First-principles data

## LaMgON (space group Pmc2_1)
r²SCAN + spin-orbit coupling results
valence-band spin splitting: 0.00 meV
valence-band spin-splitting coefficient α: 0.06 eV Å
conduction-band spin splitting Δc: 0.00 meV

## K2GeSe3 (space group P-1)
r²SCAN+rVV10 results
vib. free energy (50 K): 23 meV/atom
vib. free energy (100 K): 16 meV/atom
vib. free energy (200 K): -11 meV/atom
vib. free energy (298 K): -50 meV/atom
vib. free energy (600 K): -211 meV/atom
vib. free energy (1000 K): -484 meV/atom

## Y3IrAg2In3 (space group P-62m)
DFT-r2SCAN results
density of states at the Fermi energy including spin-orbit interaction: 0.70 per eV per atom

## Sr2LaSi4 (space group Immm)
DFT-r2SCAN results
heat of formation: -0.6 eV atom⁻¹

## La2MgAg3Ga4 (space group P-4m2)
DFT-r2SCAN results
width of the energy range where the principal components of Re ε differ in sign: 0.00 eV
absorptive part ε2 of the interband dielectric function averaged from 800 to 2500 nm: 31

## Ba4Pu3MoO12 (space group Im-3m)
DFT-r2SCAN results
electron effective mass for density of states calculations: 0.92 m_e
effective density of states for electrons at T = 300 K: 2.2e+19 cm⁻³
CB1–CB2 separation within the CBM spin channel: 0.05 eV
energy separation to the opposite-spin conduction band minimum: 0.50 eV
hole effective mass: 12 m_e
density of states effective mass of holes: 12 m_e

## BaSrCrRuO6 (space group P6_3mc)
DFT-r2SCAN results
largest local moment: 2.06 μ_B
saturation magnetization: 0.00 T
min(E_non-FM) − EFM: -373 meV per magnetic atom

## C16H10HgN4S4 (space group C2)
r²SCAN+rVV10 results
electron effective mass for density of states calculations: 3.0 m_e
effective density of states for electrons at T = 300 K: 1.3e+20 cm⁻³
energy separation between the two lowest conduction bands: 0.28 eV
hole effective mass: 10 m_e
density of states effective mass of holes: 8.7 m_e
hole effective density of states (Nv) at 300 K: 6.4e+20 cm⁻³

## AgZnSn (space group I4/mmm)
DFT-r2SCAN results
unscreened free-carrier plasma energy ħω_p: 7.39 eV
minimum principal-axis bare plasma energy ħω_p,min: 6.63 eV
lowest plasmon energy ħω_pl: 12.43 eV
−Re(ε)/Im(ε) at a wavelength of 633 nm: 1.0
total solar absorptance of an opaque surface: 21 %
VLT (10 nm film): 17 %

## Tl2TeSe4 (space group C2/m)
r²SCAN+rVV10 shifted to the HSE06 gap results
refractive index at 589 nm nearly parallel to a*: 3.46
refractive index along the b axis at 589 nm: 4.21
refractive index (589 nm, 5° from c): 4.63

## C8H16Au2N8Ni (space group C2/m)
r²SCAN+rVV10 shifted to the HSE06 gap results
589 nm refractive index along an indicatrix axis inclined at 46° to a: 1.81
refractive index along the b axis at 589 nm: 1.84
refractive index (589 nm, 15° from c): 2.00

## CuAsO3 (space group R-3), electrons as charge carriers
r²SCAN + spin-orbit coupling results
remark: The undoped crystal's own electrons and holes change the coefficient by 10 μV/K or more up to 10²⁰ per cm³ at 300 K, up to 10²⁰ at 600 K and up to 10²⁰ at 900 K, and the second set's often at heavier doping and lower temperature too. Those values hang on the overlap, and on giving electrons and holes the same relaxation time. r2SCAN can close a real gap. HSE06 gives these bands a gap of 0.80 eV
thermoelectric power (TEP) at 300 K with doping of 1e+18 per cubic centimetre: -46 μV K⁻¹
thermoelectric power (TEP) at 300 K with doping of 1e+19 per cubic centimetre: -47 μV K⁻¹
thermoelectric power (TEP) at 300 K with doping of 1e+20 per cubic centimetre: -49 μV K⁻¹

## CsLi2PuBr6 (space group R3)
r²SCAN+rVV10 shifted to the HSE06 gap results
threshold energy for direct absorption of 1 per micrometer: 4.84 eV
calculated offset of the absorption onset above the band gap: 1.49 eV
threshold energy for direct absorption of 10 per micrometer: 5.94 eV
direct optical absorption coefficient α at λ = 589 nm: 0.00 per μm
maximum theoretical PV efficiency for a 0.5-micrometer-thick absorber (direct absorption only): 0.4 %

## Ca2FeAlAsO3 (space group P4/nmm)
DFT-r2SCAN results
compression modulus: 111 GPa

## monolayer MoTe2 contacted by Rh(111)
r²SCAN+rVV10 results
work of adhesion W_adh for rigid separation: 1.69 J/m²
monolayer–substrate separation: 2.40 Å
work function Φ of the contact: 5.24 eV
change in E_vac after adding the 2D layer: -0.830 eV

## SrMg2N2 (space group P-3m1), missing N atom (V_N)
r²SCAN with HSE06 band edges results
remark: further charges may be stable
(+3/+2) charge transition level above the VBM: 0.27 eV
(+3/+2) charge transition level below the CBM: 2.65 eV
(+2/+1) charge transition level above the VBM: 1.11 eV
(+2/+1) charge transition level below the CBM: 1.80 eV
(+1/0) charge transition level above the VBM: 2.90 eV
donor ionization energy (+1/0): 0.01 eV